Calculated properties

Formula & Space group & Functional & Result \\
\hline
Li$_3$Sc$_3$TcO$_8$ & R$\bar{3}$m & r2SCAN & energy above hull 76 meV/atom; cohesive energy 5.94 eV/atom; density 3.92 g/cm³ \\
K$_2$NaNpCl$_6$ & P2$_1$/c & r2SCAN+rVV10 & energy above hull 41 meV/atom; cohesive energy 3.93 eV/atom; density 3.21 g/cm³; formation energy with spin-orbit coupling -2.326 eV/atom \\
Ca8AgIn2 & C2/m & r2SCAN & energy above hull 26 meV/atom; cohesive energy 2.53 eV/atom; density 3.01 g/cm³ \\
Sr$_7$Zr(BO$_3$)$_6$ & R$\bar{3}$ & r2SCAN & energy above hull 0.0 meV/atom; cohesive energy 6.45 eV/atom; density 4.11 g/cm³ \\